Computed values

Pt12AuSb3 in P4/mmm; r²SCAN; states at the Fermi level: 0.40 per eV per atom
HfO6Pb2Zr in R3, carriers: holes; HSE06 with spin-orbit coupling where it matters, at 300 K; density-of-states mass of the holes in HSE06: 2.24 mₑ
Al3As2Ga2P3 in R3m, +1% biaxial strain in the (0001) plane; r²SCAN+rVV10; computed smallest direct gap: 1.702 eV
NiO2Rb2 in I4/mmm; r²SCAN+U; net magnetic moment: 0.00 μB per atom
CoO8V3 in Iba2; r²SCAN+U; mean Bader charge (Co): 1.51 e; mean Bader charge (V): 2.27 e; mean Bader charge (O): -1.04 e
Ga2In9Sn in P4/mmm; r²SCAN; colour CIELAB (L*): 96; colour CIELAB (a*): 0.00; colour CIELAB (b*): 0.00; colour CIELAB (C*): 0.00
vacancy-ordered double perovskite rubidium hexabromotitanate(IV); r²SCAN+rVV10; gap slope with pressure: -42.8 meV/GPa; computed gap slope with log volume: 0.75 eV; computed least direct gap slope with log volume: 0.67 eV; hydrostatic bulk modulus: 17.6 GPa
K2O8P2V in P4bm; r²SCAN+U; Neel temperature: 0.83 K; mean field temperature: 2.2 K; Curie Weiss temperature: -2.8 K; magnon bandwidth: 1.2 meV; fastest magnon speed: 0.72 km/s
perovskite NaSbO3 in Pnma; HSE; computed least direct gap: 3.05 eV; computed band gap with spin-orbit coupling: 3.05 eV; density: 5.68 g/cm³; energy above competing phases: 71 meV/atom [measured: NaSbO3 (brizziite, R-3): density = 4.82 g/cm³ (specific gravity); NaSbO3 (ilmenite, R-3): band gap = 3.6 eV]
O9Sr3Ta2V in P-3m1; r²SCAN+U; net magnetic moment: 0.00 μB per atom
Co8Sc3Zr in R3m; r²SCAN; density: 7.05 g/cm³
GaO18Ti36 in P3m1; DFT-LDA; density: 5.36 g/cm³; energy above competing phases: 88 meV/atom; states at Fermi level: 0.38 per eV per atom
FePtSb2Ti2 in I-42d; r²SCAN (remark: signs depend on the cell's orientation); second-harmonic coefficient (d14): -15.2 pm/V
F6MnNaSc in P42nm; r²SCAN+U; net magnetic moment: 0.56 μB per atom
Co5LuP3 in Pnma; r²SCAN; mean Bader charge (Lu): 1.70 e; mean Bader charge (Co): 0.09 e; mean Bader charge (P): -0.71 e
1T-SiTe2 in P-3m1, -1.2% uniaxial strain along [1-100]; DFT-LDA; density of states within about 0.2 eV of the Fermi level: 0.456 states/eV per atom; mean Fermi velocity: 5.802 10⁵ m/s; energy relative to the unstrained cell: 0.747 meV/atom; uniaxial stress, positive in tension: -0.733 GPa
P4Se3TeY8 in Imm2, at 2 GPa; SG4; volume: 22.7 Å³ per atom
Na3S6Sc2Ti in C2/m; r²SCAN; nearest neighbours (Ti–S): 2.50 Å; nearest neighbours (Sc–S): 2.58 Å; nearest neighbours (Na–S): 2.82 Å
AsCeO2Y in I4mm; r²SCAN; formation energy: -2.98 eV per atom
Ca2YZn3 in Cmmm; r²SCAN; formation energy: -0.29 eV per atom
Sc2CuAgO4 in P-6m2; GGA-PBEsol (remark: without LO-TO splitting); highest zone-center phonon frequency: 720 cm⁻¹
Sb3Ti4 in I-43d; r²SCAN; absorption of a small sphere in water (400 to 700 nm): 16 μm²/μm³; absorption of a small sphere in water (700 to 1350 nm): 6.8 μm²/μm³
Cl6CrHgK in P-31c; r²SCAN+U+rVV10; distance to the next valence band of its spin: 0.00 eV
FeLu6Sb2 in P-62m; r²SCAN; interband ε2 (3 eV): 12; interband ε2 (5 eV): 8.7